| Compound | Space group | Case | Method | Result |
|---|---|---|---|---|
| BaIn2O4 | #62 | - | DFT-r2SCAN | bulk modulus 139 GPa |
| MgMn5Ti(PO4)6 | #1 | - | r2SCAN+U | formation energy -2.5 eV/atom |
| Sm4Si2O7S3 | I41/amd | - | DFT-r2SCAN | rms displacement along one axis at 298 K (Sm) 0.078 Å; rms displacement along one axis at 298 K (Si) 0.066 Å; rms displacement along one axis at 298 K (O) 0.089 Å; rms displacement along one axis at 298 K (S) 0.103 Å |
| cubic BaO(100) on cubic VFeSb(110) | - | - | r2SCAN+rVV10 with HSE06 band edges | valence offset (film less substrate) -2.21 eV; conduction offset (film less substrate) -0.432 eV |
| Ba2Pt4Sn3Bi | #115 | - | DFT-r2SCAN | absorption of a small sphere in water (400 to 700 nm) 27 μm²/μm³; absorption of a small sphere in water (700 to 1350 nm) 4.9 μm²/μm³ |
| ScHfNO2 | #24 | - | r2SCANh | calculated smallest direct gap 3.921 eV |
| rock-salt lead telluride | #225 | F_Te center, under the most favorable growth conditions for the defect | r2SCAN+rVV10 with HSE06 band edges | formation energy with Fermi level at valence band top (charge +1) 0.42 eV; formation energy with Fermi level at valence band top (charge -1) 2.46 eV |
| AlNb(PO4)2(SO4) | Cc | - | DFT-r2SCAN | isochoric specific heat at 298 K 0.653 J/(g K) |